- pentanickel tetraphosphide (P63mc): DFT-r2SCAN nearest-neighbour Ni–P distance 2.14 Å, first-neighbor distance r(P–P) 2.18 Å
- Ca4PbBiF (Cmcm): r²SCAN+rVV10 nearest-neighbour Ca–F distance 2.37 Å, nearest-neighbour Ca–Pb distance 3.16 Å, nearest-neighbour Ca–Bi distance 3.26 Å
- YTi4Rh5 (P4/mmm): DFT-r2SCAN nearest-neighbour Ti–Rh distance 2.58 Å, nearest-neighbour Y–Rh distance 3.10 Å
- NiPt (P2): DFT-r2SCAN first-neighbor distance r(Ni–Ni) 2.49 Å, nearest-neighbour Ni–Pt distance 2.58 Å, first-neighbor distance r(Pt–Pt) 2.60 Å
- Sb3O4F (Cc): r²SCAN+rVV10 nearest-neighbour Sb–O distance 1.96 Å, nearest-neighbour Sb–F distance 2.05 Å
- CeGd4P5 (C2/m): DFT-r2SCAN nearest-neighbour Gd–P distance 2.87 Å, nearest-neighbour Ce–P distance 2.90 Å
- C24H16Cl2Cu2N2O2 (P-1): r²SCAN+rVV10 nearest-neighbour H–C distance 1.08 Å, nearest-neighbour N–C distance 1.32 Å, first-neighbor distance r(C–C) 1.36 Å, nearest-neighbour C–O distance 1.36 Å, nearest-neighbour N–Cu distance 1.93 Å, nearest-neighbour Cu–Cl distance 2.28 Å
- Y5Ir2Ag2 (Cmce): DFT-r2SCAN first-neighbor distance r(Ir–Ir) 2.77 Å, nearest-neighbour Y–Ir distance 2.87 Å, nearest-neighbour Y–Ag distance 3.07 Å
- K2Se2S (Cmc21): r²SCAN+rVV10 nearest-neighbour Se–S distance 2.25 Å, nearest-neighbour K–S distance 3.14 Å
- BaIn(BO3)F2 (P63/m): DFT-r2SCAN nearest-neighbour B–O distance 1.37 Å, nearest-neighbour In–O distance 2.08 Å, nearest-neighbour In–F distance 2.11 Å, nearest-neighbour Ba–F distance 2.92 Å
- orthorhombic perovskite lanthanum indium oxide: DFT-r2SCAN nearest-neighbour In–O distance 2.16 Å, nearest-neighbour La–O distance 2.38 Å
- La8IrZn2 (C2/m): DFT-r2SCAN nearest-neighbour La–Ir distance 2.99 Å, nearest-neighbour La–Zn distance 3.02 Å
- Cu14ZnAs (Amm2): DFT-r2SCAN first-neighbor distance r(Cu–Cu) 2.51 Å, nearest-neighbour Cu–As distance 2.55 Å, nearest-neighbour Cu–Zn distance 2.55 Å
- CsLaCl4 (Pnma): r²SCAN+rVV10 nearest-neighbour La–Cl distance 2.87 Å, nearest-neighbour Cs–Cl distance 3.32 Å
- RaSr4Cl10 (R-3m): r²SCAN+rVV10 nearest-neighbour Sr–Cl distance 2.97 Å, nearest-neighbour Ra–Cl distance 3.15 Å
- EuRu4B4 (I41/acd): DFT-r2SCAN first-neighbor distance r(B–B) 1.81 Å, nearest-neighbour Ru–B distance 2.13 Å, nearest-neighbour Eu–Ru distance 2.93 Å
- C8H13F2N3O3S (P21): r²SCAN+rVV10 nearest-neighbour H–O distance 0.98 Å, nearest-neighbour H–N distance 1.01 Å, nearest-neighbour H–F distance 1.03 Å, nearest-neighbour C–H distance 1.08 Å, nearest-neighbour C–O distance 1.23 Å, nearest-neighbour C–N distance 1.31 Å
- tristrontium diphosphide (I-42d): r²SCAN+rVV10 nearest-neighbour Sr–P distance 2.98 Å
- ZrPt2Au (I-4m2): DFT-r2SCAN nearest-neighbour Pt–Au distance 2.81 Å, nearest-neighbour Zr–Pt distance 2.81 Å
- VMn2Ru3 (P4/mmm): DFT-r2SCAN nearest-neighbour V–Ru distance 2.56 Å, nearest-neighbour Mn–Ru distance 2.59 Å
- Ag4CuCl8 (C2/m): r²SCAN+U+rVV10 nearest-neighbour Cu–Cl distance 2.29 Å, nearest-neighbour Ag–Cl distance 2.48 Å
- LiAg3Ir2O6 (C2/m): DFT-r2SCAN nearest-neighbour Ir–O distance 2.00 Å, nearest-neighbour Ag–O distance 2.10 Å, nearest-neighbour Li–O distance 2.14 Å
- SrRh2SiAs (I4mm): DFT-r2SCAN nearest-neighbour Rh–Si distance 2.36 Å, nearest-neighbour Rh–As distance 2.49 Å, nearest-neighbour Sr–As distance 3.22 Å
- Ta4Mn5Al (P4/mmm): DFT-r2SCAN nearest-neighbour Ta–Mn distance 2.63 Å, nearest-neighbour Mn–Al distance 2.65 Å
- Zr4ZnGa (I422): DFT-r2SCAN nearest-neighbour Zn–Ga distance 2.52 Å, nearest-neighbour Zr–Zn distance 2.91 Å
- Ba5TeSe4 (Immm): r²SCAN+rVV10 nearest-neighbour Ba–Se distance 3.28 Å, nearest-neighbour Ba–Te distance 3.35 Å
- double perovskite Ca3OsO6: DFT-r2SCAN nearest-neighbour Os–O distance 1.92 Å, nearest-neighbour Ca–O distance 2.25 Å
- La2Au3Sn6 (I4mm): DFT-r2SCAN nearest-neighbour Au–Sn distance 2.63 Å, first-neighbor distance r(Sn–Sn) 2.89 Å, nearest-neighbour La–Sn distance 3.35 Å
- Cu2Ge3Te4 (C2/m): r²SCAN+rVV10 first-neighbor distance r(Cu–Cu) 2.55 Å, nearest-neighbour Cu–Te distance 2.59 Å, nearest-neighbour Ge–Te distance 2.79 Å
- C24H28Cl4N4O4Pt (P-1): r²SCAN+rVV10 nearest-neighbour Pt–Cl distance 2.33 Å
- TaNb2Te6 (C2/m): r²SCAN+rVV10 nearest-neighbour Nb–Te distance 2.75 Å, nearest-neighbour Ta–Te distance 2.78 Å
- Ba2FeScAsO3 (P4/nmm): DFT-r2SCAN nearest-neighbour Sc–O distance 1.97 Å, nearest-neighbour Fe–As distance 2.47 Å, nearest-neighbour Ba–O distance 2.65 Å